Simulation summary

According to r²SCAN, the (001) surface of Pd4Se (space group P-421c) (ending in Se over 2 Pd and, on the other side, ending in 2 Pd over 2 Pd) has a mean surface energy of 1.21 J/m² and a mean tensile surface stress averaged over directions of 1.4 N/m.
According to HISS, CaNi4O8 (space group R-3m) has a volume of 11.7 Å³/atom.
At the r2SCAN+rVV10 level, melt-quenched amorphous SiZrOxNy (Si:Zr = 93:7, O:N = 38:62) (remark: a learned potential made the glass) shows a harmonic heat capacity (500 K) of 0.890 J/(g K) and a harmonic heat capacity (600 K) of 0.953 J/(g K).
According to r²SCAN, Nb2MnFe (space group Fm-3m) (remark: metallic, and in good metals electrons carry most of the heat) has a bulk over shear modulus of 2.72, a longitudinal sound speed of 6.02 km/s, a transverse sound speed of 2.99 km/s, a mean sound speed of 3.36 km/s, a Debye temperature of 411 K and a minimum lattice thermal conductivity of 1.1 W/(m K).
At the r²SCAN level, Zn6Se2TeS3 (space group P1, triclinic) shows a volume of 22.0 Å³/atom.
According to HSE06, Cs4PuCl7 (space group C2/m) has a computed least direct gap of 3.66 eV.
According to r2SCAN+rVV10, Ag2TeO2 (space group P-1, triclinic) has a formation energy of -0.51 eV/atom.
According to r2SCAN+rVV10, C3H3Br2Cu2N3 (space group P63mc, hexagonal) has an electron effective mass of 24.00 m_e.
At the PBEsol level, Cu4Ag4Ge (space group I4/mmm, tetragonal) shows a volume of 14.4 Å³/atom.
According to PET-OMat-S (machine-learned potential), Sc2Zr3Ni2 (space group C2/m, monoclinic) has a volume of 19.8 Å³/atom.
According to r²SCAN, LaCeHgO2 (space group I4mm, tetragonal) has a states at Fermi level with spin-orbit coupling of 0.43 per eV per atom.
At the r2SCAN + spin-orbit coupling level, hole carriers in lithium yttrium borohydride (space group P-42m, tetragonal) shows a highest power factor over relaxation time (300 K) of 15 ×10¹⁰ W/(m K² s), a highest power factor over relaxation time (600 K) of 28 ×10¹⁰ W/(m K² s) and a highest power factor over relaxation time (900 K) of 34 ×10¹⁰ W/(m K² s).
According to r2SCAN+rVV10, Nb(PF6)F4 (space group P-1, triclinic) has a bulk modulus of 15 GPa.
According to r²SCAN, TaRu4Ga3 (space group I4/mmm, tetragonal) (remark: metallic, and in good metals electrons carry most of the heat) has a bulk over shear modulus of 2.06, a longitudinal sound speed of 5.84 km/s, a transverse sound speed of 3.17 km/s, a mean sound speed of 3.54 km/s, a Debye temperature of 437 K and a minimum lattice thermal conductivity of 1.2 W/(m K).
At the r²SCAN level, SrAu4Cd2 (space group I4/mmm, tetragonal) (remark: metallic, and in good metals electrons carry most of the heat) shows an electronic thermal conductivity by Wiedemann Franz at 300 K of 53 W/(m K), a bulk over shear modulus of 3.59, a longitudinal sound speed of 3.11 km/s, a transverse sound speed of 1.40 km/s, a mean sound speed of 1.58 km/s, a Debye temperature of 170 K and a minimum lattice thermal conductivity of 0.43 W/(m K).
At the r2SCAN+rVV10 with HSE06 band edges level, the K-terminated KMgF3(001)/Ni(001) interface shows an electron barrier of 5.53 eV.
According to r2SCAN with HSE06 band edges, an indium-for-yttrium substitution in cubic yttria (site 8a at 0 0 0) has a transition level above valence band (0/-2) of 4.81 eV and a transition level below conduction band (0/-2) of 0.84 eV.
At the r²SCAN level, Ti3Co (space group P63/mmc, hexagonal) (on the lattice of Ti3Ga) shows a mean distance to the nearest neighbour of 2.709 Å and a mean distance from the Co site to its 12 nearest neighbours of 2.813 Å.
At the r²SCAN level, Be2AlPN4 (space group P-4m2, tetragonal) shows a formation energy of -1.00 eV/atom.
At the HSE12 level, NiSbAs (space group Pmn21, orthorhombic) shows a density of states within about 0.2 eV of the Fermi level of 0.294 states/eV per atom.
According to r2SCAN+rVV10 with HSE06 band edges, the cubic SiC2N4(111)/hexagonal Sc2O2S(0001) interface has a valence offset (film less substrate) of -0.600 eV and a conduction offset (film less substrate) of 1.72 eV.
According to r²SCAN, SrCa2Au4 (space group Immm, orthorhombic) has an interband ε2 (3 eV) of 6.1 and an interband ε2 (5 eV) of 4.5.
According to r²SCAN, TaNi4Pt (space group F-43m, cubic) has a log moment slope with log volume of 3.21 and a hydrostatic bulk modulus of 259 GPa.
At the r2SCAN+U level, Ag2CuHgF6 (space group P21/c, monoclinic) shows a mean Bader basin volume (Ag) of 18.6 Å³, a mean Bader basin volume (Cu) of 8.8 Å³, a mean Bader basin volume (Hg) of 17.9 Å³ and a mean Bader basin volume (F) of 12.7 Å³.